Rh21NiPt2 (space group Immm, orthorhombic) by PBEsol+DMFT => electronic specific heat coefficient 104.21 mJ/(mol K²)
LaMgAg4Al2 (space group R-3m, rhombohedral) by DFT-r2SCAN => E above hull 98 meV/atom, crystal binding energy relative to isolated atoms 3.26 eV per atom, DOS(EF) 0.49 per eV per atom, bare electronic specific heat coefficient γ 9.20 mJ/(mol K²), crystallographic density Dx 6.72 g/cm^3
Ti2Nb6Ru (space group C2/m, monoclinic) by DFT-r2SCAN => E above hull 70 meV/atom, crystal binding energy relative to isolated atoms 6.15 eV per atom, DOS(EF) 1.12 per eV per atom, bare electronic specific heat coefficient γ 23.76 mJ/(mol K²), crystallographic density Dx 8.11 g/cm^3
Ti4Zn2N (space group Fd-3m, cubic) by DFT-r2SCAN => E above hull 83 meV/atom, crystal binding energy relative to isolated atoms 4.49 eV per atom, DOS(EF) 0.69 per eV per atom, bare electronic specific heat coefficient γ 11.41 mJ/(mol K²), crystallographic density Dx 5.79 g/cm^3
Ca4N2S (space group Cmcm, orthorhombic) by DFT-r2SCAN => constant-volume heat capacity at 50 K 23.8 J/(mol K), constant-volume heat capacity at 100 K 76.3 J/(mol K), constant-volume heat capacity at 200 K 133.0 J/(mol K), constant-volume heat capacity at 298 K 153.3 J/(mol K), constant-volume heat capacity at 600 K 168.7 J/(mol K), constant-volume heat capacity at 1000 K 172.2 J/(mol K)
Y3MgAlS7 (space group P63, hexagonal) by DFT-r2SCAN => 50 K vibrational entropy 24 J/(mol K), 100 K vibrational entropy 92 J/(mol K), 200 K vibrational entropy 227 J/(mol K), 298 K vibrational entropy 329 J/(mol K), 600 K vibrational entropy 526 J/(mol K), 1000 K vibrational entropy 676 J/(mol K)
ZrCo2Ni4(101) surface (space group I4/mmm, tetragonal), 11.0 Å thick layer by PBEsol+DMFT => electronic specific heat coefficient 77.70 mJ/(mol K²)
triniobium octabromide (Nb3Br8) (space group P-3m1, trigonal) by r2SCAN+rVV10 => constant-volume heat capacity at 50 K 89 J/(mol K), constant-volume heat capacity at 100 K 183 J/(mol K), constant-volume heat capacity at 200 K 243 J/(mol K), constant-volume heat capacity at 298 K 260 J/(mol K), constant-volume heat capacity at 600 K 271 J/(mol K), constant-volume heat capacity at 1000 K 273 J/(mol K)
Ti7TaN8 (space group Fm-3m, cubic) by DFT-r2SCAN => 50 K vibrational entropy 8 J/(mol K), 100 K vibrational entropy 50 J/(mol K), 200 K vibrational entropy 162 J/(mol K), 298 K vibrational entropy 267 J/(mol K), 600 K vibrational entropy 504 J/(mol K), 1000 K vibrational entropy 699 J/(mol K)
FeNi3B2 (space group Fmm2, orthorhombic) by r2SCAN, harmonic => edge wavenumber ratio ν_high/ν_low for the first gap in the r2SCAN lattice vibration spectrum (1 in the absence of a gap) 1.08, ZPVE (r²SCAN) 54.4 meV/atom, S_vib(298 K, r2SCAN) 128.4 J/(mol K), r2SCAN harmonic volumetric specific heat at 298 K 3.96 MJ/(m³·K)
nickel(II) selenide (NiSe) (space group P63/m, hexagonal), (0001) face, 5.6 Å thick layer by PBEsol+DMFT => electronic specific heat coefficient 5.916 mJ/(mol K²)
Y2Ta4Ga3N3 (space group C2/c, monoclinic) by DFT-r2SCAN => E above hull 118 meV/atom, crystal binding energy relative to isolated atoms 6.20 eV per atom, DOS(EF) 0.32 per eV per atom, bare electronic specific heat coefficient γ 9.0 mJ/(mol K²), crystallographic density Dx 10.56 g/cm^3, formation energy E_f calculated with spin–orbit coupling (SOC) -0.950 eV per atom
CuSbO3F (space group P-1) by DFT-r2SCAN => 50 K vibrational entropy 8.4 J/(mol K), 100 K vibrational entropy 30.6 J/(mol K), 200 K vibrational entropy 79.8 J/(mol K), 298 K vibrational entropy 121.8 J/(mol K), 600 K vibrational entropy 211.2 J/(mol K), 1000 K vibrational entropy 284.4 J/(mol K)
Cr2CN (space group P-6m2) by PBEsol+DMFT => electronic specific heat coefficient 6.500 mJ/(mol K²)
Hf6IrSn (space group R-3, rhombohedral) by DFT-r2SCAN => E above hull 93 meV/atom, crystal binding energy relative to isolated atoms 6.43 eV per atom, DOS(EF) 0.57 per eV per atom, bare electronic specific heat coefficient γ 10.80 mJ/(mol K²), crystallographic density Dx 13.74 g/cm^3, formation energy E_f calculated with spin–orbit coupling (SOC) -0.369 eV per atom
Ni4Cu5 (space group I4/mmm, tetragonal) by PBEsol+DMFT => electronic specific heat coefficient 34.938 mJ/(mol K²)
B2 strontium sulphide (SrS) by DFT-r2SCAN => 50 K vibrational entropy 11.2 J/(mol K), 100 K vibrational entropy 30.2 J/(mol K), 200 K vibrational entropy 58.6 J/(mol K), 298 K vibrational entropy 77.2 J/(mol K), 600 K vibrational entropy 111.4 J/(mol K), 1000 K vibrational entropy 136.6 J/(mol K); vs lab value: SrS (cubic, Fm-3m): standard entropy = 68.2 J/(mol K) (298 K)
Ti4C2BiAs (space group P-6m2, hexagonal) by DFT-r2SCAN => E above hull 88 meV/atom, crystal binding energy relative to isolated atoms 5.70 eV per atom, DOS(EF) 0.51 per eV per atom, bare electronic specific heat coefficient γ 9.60 mJ/(mol K²), crystallographic density Dx 7.12 g/cm^3, formation energy E_f calculated with spin–orbit coupling (SOC) -0.803 eV per atom
BaLa (space group P4/nmm, tetragonal) by DFT-r2SCAN => E above hull 86 meV/atom, crystal binding energy relative to isolated atoms 2.90 eV per atom, DOS(EF) 1.21 per eV per atom, bare electronic specific heat coefficient γ 5.72 mJ/(mol K²), crystallographic density Dx 4.60 g/cm^3
VRhAs(100) surface (space group Pnma, orthorhombic), 9.1 Å thick layer by PBEsol+DMFT => electronic specific heat coefficient 5.952 mJ/(mol K²)
Fe2C2N3H3F5 (space group C2/c) by DFT-r2SCAN => constant-volume heat capacity at 50 K 46 J/(mol K), constant-volume heat capacity at 100 K 111 J/(mol K), constant-volume heat capacity at 200 K 182 J/(mol K), constant-volume heat capacity at 298 K 222 J/(mol K), constant-volume heat capacity at 600 K 291 J/(mol K), constant-volume heat capacity at 1000 K 328 J/(mol K)
IrHgIn3 (space group Pm-3m, cubic) by DFT-r2SCAN => E above hull 0.0 meV/atom, crystal binding energy relative to isolated atoms 3.17 eV per atom, DOS(EF) 0.24 per eV per atom, bare electronic specific heat coefficient γ 2.85 mJ/(mol K²), crystallographic density Dx 8.87 g/cm^3, formation energy E_f calculated with spin–orbit coupling (SOC) -0.206 eV per atom
Hf2ZrInN (space group P4/mmm, tetragonal) by DFT-r2SCAN => E above hull 112 meV/atom, crystal binding energy relative to isolated atoms 6.00 eV per atom, DOS(EF) 0.42 per eV per atom, bare electronic specific heat coefficient γ 4.95 mJ/(mol K²), crystallographic density Dx 10.67 g/cm^3, formation energy E_f calculated with spin–orbit coupling (SOC) -0.885 eV per atom
anti-Ruddlesden-Popper Na4OI2 by DFT-r2SCAN => constant-volume heat capacity at 50 K 67.2 J/(mol K), constant-volume heat capacity at 100 K 117.6 J/(mol K), constant-volume heat capacity at 200 K 153.3 J/(mol K), constant-volume heat capacity at 298 K 163.8 J/(mol K), constant-volume heat capacity at 600 K 171.5 J/(mol K), constant-volume heat capacity at 1000 K 173.6 J/(mol K)